| formula | symmetry | theory | result |
|---|---|---|---|
| Na₂LiUS₄ | #10 | r2SCAN | conventional cell volume (Z = 1) 171.5 Å³ |
| Bi₂TiAlO₆ | #107 | PBEsol | conventional cell volume 246.5 Å³; number of atoms in the cell 20 |
| InGaS2 | R3m | r²SCAN+D3(BJ) | conventional cell volume (hexagonal axes) 284.7 Å³; number of atoms in the cell 12; volume per atom 23.72 Å³ |
| VCrGe₂O₈ | #44 | r2SCAN | conventional cell volume 227.6 Å³; number of formula units Z 2 |